Crystal & Space group & Case & Method & Remark & Result \\
\hline
FeIO$_{6}$Rb & P312 & under 5 GPa pressure & M08-SO & - & optical absorption threshold at 10 per micron 6.299 eV; R(589 nm) 7.528 %; RI at 589 nm 1.756; k at 589 nm 0.000; RI at 193 nm 2.126; k at 193 nm 0.334 \\
CuGeLa$_{3}$S$_{7}$ & P6$_{3}$ & La-site Nd (NdLa) & r2SCAN with HSE06 band edges & further charges may be stable & number of unpaired non-4f electrons (q = +1) 1; number of unpaired non-4f electrons (q = 0) 0.00; number of unpaired non-4f electrons (q = -2) 0.00 \\
K$_{2}$LaO$_{4}$Pu & P2/m & - & r²SCAN & - & enthalpy of formation -2.8 eV per atom \\
SrGa2Si2O8 & P21/c & Al on Si's site, site 4e at 0.06 0.08 0.74 & r2SCAN with HSE06 band edges & further charges may be stable & no. of unpaired electrons for defect charge 0 1; no. of unpaired electrons for defect charge -1 0.00 \\